BaFe2AmO5 (P4/mmm) by r2SCAN+U => computed band gap 0.00 eV
Pr5Ce3N8 (R-3m) by HSE06 (remark: 4f levels left out) => computed band gap 0.00 eV
BaLaB2O6 (R-3) by r2SCAN => computed band gap 0.00 eV
tetragonal Nb4N3, uniaxial strain ε = +1.5% along [110] by optPBE-vdW => computed band gap 0.00 eV; vs lab value: unstrained Nb4N3 (tetragonal, I4/mmm): band gap 0 eV (a metal, no gap)
Cu2ZnSi0.125Ge0.875S4 (Pmn21), random alloy by HSE06 => computed band gap 1.85 eV
Al5CuRh6(010) surface (Cmmm), 6.3-Å-thick slab by SOGGA => computed band gap 0.00 eV
ordered Mg0.4Hg0.2Zn0.4Te (R3m), [0001], [11-20] shear strain component = +2.25% by DD-r2SCANH => computed band gap 1.74 eV
TiLaO2N (I212121) by HSE06 => computed band gap 2.29 eV
Ta5Te2 (I4/mmm), atomically thin sheet, N = 2 layers by rMS-RPBEl => computed band gap 0.00 eV
SnMnCu2SeS3 (Cm) by r2SCAN => computed band gap 0.44 eV
CoAgPO4 (I-4) by HSE06 => computed band gap 3.48 eV
AlNb2Ti (P42/mmc) by HSEsol => computed band gap 0.00 eV
GaAu2Te3(010) surface (Cc), 19.7-Å-thick slab by PBEsol => computed band gap 0.00 eV
WZr3N6 (Cmc21) by HSE06 => computed band gap 2.60 eV
LaScPd2Ga2 (P-3m1), (10-10) surface, 3.8 Å film by mBEEF => computed band gap 0.00 eV
SnCd2S2Te (P3m1), with the lattice vectors of Pb2SnS2Te by r2SCAN (remark: doubtful: a control may not isolate what it is meant to, or may not be quite as described) => computed band gap 0.25 eV
SnPb7S6Se2 (C2/m), -1.5% (100) biaxial strain by HSE06 => computed band gap 0.41 eV
SnZrHfS6 (R3), under 2 GPa by HSE06+D3(BJ) => computed band gap 0.95 eV
ordered PdSe0.5S1.5 (P21), -1.6% (001) biaxial strain by M06-SX => computed band gap 1.53 eV
Pd3NbTe3 (P63/mcm) by r2SCAN+rVV10 => computed band gap 0.00 eV
IrNb8(001) surface (Fmmm), 13.7-Å-thick slab by HSEsol => computed band gap 0.00 eV
YAlCO (R-3m) by HSE06 => computed band gap 1.27 eV
CuNbHfSi2 (C2/m) by r2SCAN => computed band gap 0.00 eV
Pb2BaF6 (Immm), under 5 GPa by AM05 => computed band gap 4.47 eV